DFT results

- orthorhombic BaTi4O9 [Pmmn]: PBE0 calculated E_g^dir 5.50 eV
- β-Ca3N2: GW (G0W0 from r2SCAN) calculated E_g^dir 1.94 eV, VBM quasiparticle weight Z 0.71, Z(CBM) 0.77; vs measured: Ca3N2 (α, anti-bixbyite, Ia-3): band gap = 1.55 eV
- orthorhombic Li3BiO4 [Pnma]: hybrid DFT (HSE06) calculated E_g^dir 2.95 eV
- orthorhombic Ag4V2O7 [Pbca], geometry optimized with r2SCAN: r2SCAN0 calculated E_g^dir 3.76 eV